Crystal & Space group & Theory & States at the Fermi level [per eV per atom] \\
\hline
V3Sb2 & C2/m & r2SCAN & 0.48 \\
CuYBN & #129 & r2SCAN & 0.29 \\